{"formula": "tetragonal Ba5Bi2O2", "sg": "P4/mmm", "xc": "HSE06+SOC", "undoped Seebeck coefficient with scattering by density of states (300 K) [μV/K]": 120, "undoped Seebeck coefficient with scattering by density of states (600 K) [μV/K]": 67, "undoped Seebeck coefficient with scattering by density of states (900 K) [μV/K]": 37}
{"formula": "In7AlAs8", "sg": "F-43m", "case": "Ni on In's site, site 4a at 0 0 0", "xc": "r2SCAN+rVV10 with HSE06 band edges", "transition level above valence band (0/-1) [eV]": 0.38, "transition level below conduction band (0/-1) [eV]": 0.31}